Calculated properties

1. NiZn₅ (space group P-62m): r2SCAN lightness in the CIE L*a*b* color space 78, a* coordinate in CIELAB color space -4, b* -12, CIELAB chroma 12
2. Ta3Nb2Pt (space group P4/mmm): r2SCAN lightness in the CIE L*a*b* color space 83, a* coordinate in CIELAB color space 0.00, b* 8, CIELAB chroma 9
3. Bi₂Cu₂ScO₄Te₂ (space group I4/mmm): r2SCAN+rVV10 lightness in the CIE L*a*b* color space 59, a* coordinate in CIELAB color space -1, b* -8, CIELAB chroma 9
4. Nb₂Zn₃Ga₃ (space group Pmmm): r2SCAN lightness in the CIE L*a*b* color space 73, a* coordinate in CIELAB color space 0.00, b* -2, CIELAB chroma 2
5. Sc₂Ag₄Zn₅ (space group Fmmm): r2SCAN lightness in the CIE L*a*b* color space 81, a* coordinate in CIELAB color space 3, b* 7, CIELAB chroma 7
6. La₂CuZnAs₂O₂ (space group P-4m2): r2SCAN lightness in the CIE L*a*b* color space 57, a* coordinate in CIELAB color space -1, b* -8, CIELAB chroma 8
7. Ta₃Ni₄ (space group I4/mmm): r2SCAN lightness in the CIE L*a*b* color space 79, a* coordinate in CIELAB color space -2, b* 0.00, CIELAB chroma 2
8. MgAgAu2 (space group I-4m2): r2SCAN lightness in the CIE L*a*b* color space 92, a* coordinate in CIELAB color space -6, b* 29, CIELAB chroma 30
9. Ti₃VRh₁₂ (space group P4/mmm): r2SCAN lightness in the CIE L*a*b* color space 86, a* coordinate in CIELAB color space 0.00, b* -2, CIELAB chroma 2
10. Sc₆FeS₂ (space group P-62m): r2SCAN lightness in the CIE L*a*b* color space 75, a* coordinate in CIELAB color space 0.00, b* 5, CIELAB chroma 5
11. NbRuSn (space group P-62m): r2SCAN lightness in the CIE L*a*b* color space 80, a* coordinate in CIELAB color space -1, b* -1, CIELAB chroma 1
12. La6Ge2TeSe3 (space group C2/m): r2SCAN+rVV10 lightness in the CIE L*a*b* color space 60, a* coordinate in CIELAB color space 2, b* 0.00, CIELAB chroma 2
13. MgPdIn₄ (space group Cmcm): r2SCAN lightness in the CIE L*a*b* color space 90, a* coordinate in CIELAB color space -1, b* 0.00, CIELAB chroma 1
14. MgZrRh (space group Pnma): r2SCAN lightness in the CIE L*a*b* color space 78, a* coordinate in CIELAB color space 0.00, b* 2, CIELAB chroma 2
15. SrLaIn₂ (space group P4/mmm): r2SCAN lightness in the CIE L*a*b* color space 84, a* coordinate in CIELAB color space -4, b* 5, CIELAB chroma 7
16. Zr₄MoC₅ (space group R-3m): r2SCAN lightness in the CIE L*a*b* color space 70, a* coordinate in CIELAB color space 2, b* 1, CIELAB chroma 2
17. Ti₅Zn₃ (space group P4/mmm): r2SCAN lightness in the CIE L*a*b* color space 80, a* coordinate in CIELAB color space 3, b* 3, CIELAB chroma 4
18. Mg2ZrPt5 (space group I4/mmm): r2SCAN lightness in the CIE L*a*b* color space 80, a* coordinate in CIELAB color space 0.00, b* -5, CIELAB chroma 5
19. Y₂Zr₂GaSb (space group I4mm): r2SCAN lightness in the CIE L*a*b* color space 72, a* coordinate in CIELAB color space 3, b* 0.00, CIELAB chroma 3
20. Sc₂AuGa₂ (space group P4/mbm): r2SCAN lightness in the CIE L*a*b* color space 74, a* coordinate in CIELAB color space 2, b* -5, CIELAB chroma 5
21. ScNi₅B₂ (space group Immm): r2SCAN lightness in the CIE L*a*b* color space 83, a* coordinate in CIELAB color space 0.00, b* 4, CIELAB chroma 4
22. TaNb₄Rh₅ (space group P4/mmm): r2SCAN lightness in the CIE L*a*b* color space 83, a* coordinate in CIELAB color space -2, b* 2, CIELAB chroma 2
23. Sr₂NiAsO₆ (space group Fm-3m): r2SCAN+U lightness in the CIE L*a*b* color space 31, a* coordinate in CIELAB color space -9, b* -3, CIELAB chroma 9
24. NiRhIn₂ (space group P4/mmm): r2SCAN lightness in the CIE L*a*b* color space 72, a* coordinate in CIELAB color space 1, b* 7, CIELAB chroma 7
25. Ca₂LaScSe₄ (space group P2/m): r2SCAN+rVV10 lightness in the CIE L*a*b* color space 40, a* coordinate in CIELAB color space 5, b* 0.00, CIELAB chroma 5
26. Y₂Ga₃ (space group Fdd2): r2SCAN lightness in the CIE L*a*b* color space 79, a* coordinate in CIELAB color space -1, b* 6, CIELAB chroma 6
27. Y₆GeTe₂S₃ (space group C2/m): r2SCAN lightness in the CIE L*a*b* color space 60, a* coordinate in CIELAB color space 6, b* 0.00, CIELAB chroma 6
28. MgRu₆Si₅ (space group Immm): r2SCAN lightness in the CIE L*a*b* color space 67, a* coordinate in CIELAB color space -3, b* -5, CIELAB chroma 6
29. RhZnSn (space group P4/nmm): r2SCAN lightness in the CIE L*a*b* color space 66, a* coordinate in CIELAB color space 10, b* -5, CIELAB chroma 11
30. Sr₂Zn₆Ge₃ (space group P-62m): r2SCAN lightness in the CIE L*a*b* color space 77, a* coordinate in CIELAB color space -1, b* -5, CIELAB chroma 5
31. potassium graphite (KC₈): r2SCAN lightness in the CIE L*a*b* color space 73, a* coordinate in CIELAB color space -2, b* 86, CIELAB chroma 86
32. Sc₅PdIn₄ (space group P4/mmm): r2SCAN lightness in the CIE L*a*b* color space 74, a* coordinate in CIELAB color space -1, b* -1, CIELAB chroma 2